Task: estimate the r2SCAN result for rhombohedral Rb4Pt3S5 (rubidium platinum sulfide) (R3c, #161).
Answer: M_tot per f.u. 0.00 Bohr magnetons

Task: estimate the HSE06+D3(BJ) result for tetragonal LaMnAs (lanthanum manganese arsenide) (P4/nmm, #129) (remark: another spin order may be lower).
Answer: M_tot per f.u. 3.32 Bohr magnetons

Task: estimate the r²SCAN+rVV10 result for rhombohedral Sr3Ir2O9 (strontium iridium oxide) (R-3m, #166).
Answer: M_tot per f.u. 0.00 Bohr magnetons

Q: What does r²SCAN+U+rVV10 give for monoclinic TiSbO3(CO2) (Cm, #8)?
A: The M_tot per f.u. is 0.00 Bohr magnetons.